DFT results

PBEsol predicts that Cd2ZnS2Se in P3m1 has a unit cell volume (12 atoms) of 287.5 Å³. r²SCAN+U gives Ru2VO4F2 in C2/m a volume of the conventional unit cell (18 atoms) of 198.5 Å³ and a volume per atom of 11.03 Å³. r2SCAN predicts that WCrSi2C4 in P3m1 has a volume of the conventional unit cell (Z = 1) of 90.12 Å³ and a volume per atom of 11.27 Å³. PBEsol gives Y6CoNiTe2 in Pm a unit-cell volume (10 atoms) of 248.7 Å³.